FFeO (Pmc2$_1$, No. 26) by r²SCAN+U shifted to the HSE06 gap → refractive index at 589 nm (along a) 2.14, refractive index at 589 nm (along b) 2.03, refractive index at 589 nm (along c) 2.03
Fe$_4$MgNiO$_8$ (C2/m, No. 12) by r²SCAN+U shifted to the HSE06 gap → refractive index at 589 nm (at 9° from c) 2.24, refractive index at 589 nm (along b) 2.30, refractive index at 589 nm (nearly perpendicular to the bc plane) 2.31
BiI$_6$Li$_2$Rb (R$\bar{3}$, No. 148) by r²SCAN+rVV10 shifted to the HSE06 gap → refractive index at 589 nm (across c) 2.26, refractive index at 589 nm (along c) 2.16
Ag$_3$Cl$_2$F$_6$Sb (C2/m, No. 12) by r²SCAN shifted to the HSE06 gap → refractive index at 589 nm (at 34° from c) 1.68, refractive index at 589 nm (along b) 1.74, refractive index at 589 nm (at 38° from a) 1.77
Na3CeU2N6 (C2/m) by r²SCAN shifted to the HSE06 gap → refractive index at 589 nm (at 34° from c) 2.20, refractive index at 589 nm (at 44° from b) 2.78, refractive index at 589 nm (at 46° from b) 2.87
LaNa$_3$Pu$_2$Se$_6$ (C2/m, No. 12) by r²SCAN+rVV10 shifted to the HSE06 gap → refractive index at 589 nm (nearly perpendicular to the ab plane) 2.27, refractive index at 589 nm (at 5° from a) 2.53, refractive index at 589 nm (along b) 2.56
Ca$_2$MnSe$_3$ (Pnma, No. 62) by r²SCAN shifted to the HSE06 gap → refractive index at 589 nm (along a) 2.55, refractive index at 589 nm (along b) 2.53, refractive index at 589 nm (along c) 2.54
BiO$_6$SbSr$_2$ (C2/m, No. 12) by r²SCAN shifted to the HSE06 gap + spin-orbit coupling → refractive index at 589 nm (along b) 2.20, refractive index at 589 nm (at 8° from a) 2.22, refractive index at 589 nm (nearly perpendicular to the ab plane) 2.26
AsBrO$_8$P$_2$ (C2/m, No. 12) by r²SCAN shifted to the HSE06 gap → refractive index at 589 nm (at 36° from c) 1.64, refractive index at 589 nm (along b) 1.64, refractive index at 589 nm (at 47° from a) 1.90
F$_4$MgRa (Cmc2$_1$, No. 36) by r²SCAN shifted to the HSE06 gap → refractive index at 589 nm (along a) 1.52, refractive index at 589 nm (along b) 1.51, refractive index at 589 nm (along c) 1.52
CsGdSeTe$_2$Zn (Cmcm, No. 63) by r²SCAN+rVV10 shifted to the HSE06 gap → refractive index at 589 nm (along a) 2.98, refractive index at 589 nm (along b) 2.66, refractive index at 589 nm (along c) 2.79
AgF$_5$Zn (P$\bar{1}$, No. 2) by r²SCAN shifted to the HSE06 gap → refractive index at 589 nm (at 51° from b) 1.65, refractive index at 589 nm (at 42° from c) 2.37, refractive index at 589 nm (at 28° from a) 3.21
CuRhSe$_2$ (P2$_1$/m, No. 11) by r²SCAN shifted to the HSE06 gap → refractive index at 589 nm (at 51° from a) 4.06, refractive index at 589 nm (at 33° from c) 4.33, refractive index at 589 nm (along b) 4.53
La$_2$Se$_6$Tl$_3$U (C2/m, No. 12) by r²SCAN+rVV10 shifted to the HSE06 gap → refractive index at 589 nm (at 27° from a) 2.51, refractive index at 589 nm (at 27° from b) 2.64, refractive index at 589 nm (nearly perpendicular to the ab plane) 2.92
ClNSr$_2$ (R$\bar{3}$m, No. 166) by r²SCAN shifted to the HSE06 gap → refractive index at 589 nm (across c) 2.15, refractive index at 589 nm (along c) 2.16
TlPHS3 (C2/m) by r²SCAN shifted to the HSE06 gap → refractive index at 589 nm (along b) 2.39, refractive index at 589 nm (at 17° from a) 2.46, refractive index at 589 nm (at 33° from c) 2.63
Li2CrVO4 (C2/m) by r²SCAN+U shifted to the HSE06 gap → refractive index at 589 nm (nearly perpendicular to the bc plane) 1.95, refractive index at 589 nm (at 6° from c) 2.13, refractive index at 589 nm (along b) 2.34
Bi$_2$CaF$_8$ (I4/mmm, No. 139) by r²SCAN shifted to the HSE06 gap → refractive index at 589 nm (across c) 1.70, refractive index at 589 nm (along c) 1.67
Br$_2$CaO$_2$Pb$_2$ (C2/m, No. 12) by r²SCAN+rVV10 shifted to the HSE06 gap → refractive index at 589 nm (at 57° from c) 2.15, refractive index at 589 nm (at 22° from a) 2.19, refractive index at 589 nm (along b) 2.22
Fr$_2$Ga$_3$ (I4/mmm, No. 139) by r²SCAN shifted to the HSE06 gap → refractive index at 589 nm (across c) 3.79, refractive index at 589 nm (along c) 3.36
Bi$_2$PuSe$_6$Tl$_3$ (C2/m, No. 12) by r²SCAN+rVV10 shifted to the HSE06 gap → refractive index at 589 nm (along b) 3.83, refractive index at 589 nm (along a) 3.83, refractive index at 589 nm (perpendicular to the ab plane) 3.89
B$_2$MgO$_6$Pb$_2$ (C2/m, No. 12) by r²SCAN shifted to the HSE06 gap → refractive index at 589 nm (nearly perpendicular to the ab plane) 2.09, refractive index at 589 nm (along b) 2.20, refractive index at 589 nm (at 9° from a) 2.25
C$_{24}$H$_{32}$CuN$_4$O$_6$ (P$\bar{1}$, No. 2) by r²SCAN+rVV10 shifted to the HSE06 gap → refractive index at 589 nm (at 18° from c) 1.54, refractive index at 589 nm (at 35° from b) 1.72, refractive index at 589 nm (at 27° from a) 1.82
Ag$_2$BaSSe$_3$Ti (P1, No. 1) by r²SCAN+rVV10 shifted to the HSE06 gap → refractive index at 589 nm (at 50° from c) 2.89, refractive index at 589 nm (at 45° from b) 3.13, refractive index at 589 nm (at 40° from a) 3.30